{"compound": "tetragonal Cu2O7Sr2TlY", "space_group": "P4/mmm", "method": "r²SCAN", "unit cell volume (13 atoms) [Å³]": 172.2, "volume per atom [Å³]": 13.25}
{"compound": "calcium metagermanate perovskite", "space_group": "Pnma", "method": "r2SCAN, at 300 K with vibrations", "unit cell volume [Å³]": 209.8, "number of atoms in the cell": 20}
{"compound": "orthorhombic intermetallic W5Mo6Cr", "space_group": "Immm", "method": "r²SCAN", "unit cell volume [Å³]": 371.5, "number of atoms in the cell": 24, "volume per atom [Å³]": 15.48}
{"compound": "rhombohedral scandium iron hydride (ScFeH7)", "space_group": "R3m", "method": "PBE", "unit cell volume (hexagonal axes) [Å³]": 190.6, "number of formula units Z": 3}
{"compound": "monoclinic strontium iridium chloride (Sr4IrCl3)", "space_group": "P2/c", "method": "r2SCAN+rVV10", "unit cell volume (Z = 2) [Å³]": 482.1, "volume per atom [Å³]": 30.13}
{"compound": "tetragonal intermetallic InTl2", "space_group": "I4/mmm", "method": "HSE06", "unit cell volume (6 atoms) [Å³]": 174.7, "volume per atom [Å³]": 29.11}
{"compound": "orthorhombic intermetallic Ba4Au3Zn", "space_group": "Pmm2", "method": "HSE06", "unit cell volume (Z = 1) [Å³]": 283.4}
{"compound": "IrICl2", "space_group": "P-1", "method": "r2SCAN+rVV10", "unit cell volume (Z = 2) [Å³]": 208.0}
{"compound": "eta-Hf3N2", "space_group": "R-3m", "method": "r²SCAN", "unit cell volume (hexagonal axes, 15 atoms) [Å³]": 207.9, "volume per atom [Å³]": 13.86}
{"compound": "trigonal lithium hexafluorohafnate (Li2HfF6)", "space_group": "P-31m", "method": "r2SCAN+D3(BJ)", "unit cell volume [Å³]": 96.42, "number of formula units Z": 1}
{"compound": "Ti3(CN2)4", "space_group": "P63/mmc", "method": "r²SCAN", "unit cell volume (Z = 2) [Å³]": 332.4}
{"compound": "tetragonal barium strontium zirconium oxide (BaSrZr2O6)", "space_group": "P4/mmm", "method": "rigid-ion Morse (force field)", "unit cell volume (10 atoms) [Å³]": 145.8}
{"compound": "monoclinic iron nickel iodide (FeNiI4)", "space_group": "C2/m", "method": "rev-vdW-DF2", "unit cell volume [Å³]": 357.6, "number of formula units Z": 2}
{"compound": "monoclinic cesium rubidium gallium sulfide (CsRb3Ga4S8)", "space_group": "C2", "method": "r²SCAN", "unit cell volume [Å³]": 946.2, "number of formula units Z": 2}
{"compound": "GeSn8C", "space_group": "Cm", "method": "GAM", "unit cell volume (Z = 2) [Å³]": 651.2, "volume per atom [Å³]": 32.56}
{"compound": "tetragonal intermetallic Ti2Mn", "space_group": "I4/mmm", "method": "PBEsol", "unit cell volume (Z = 2) [Å³]": 83.97}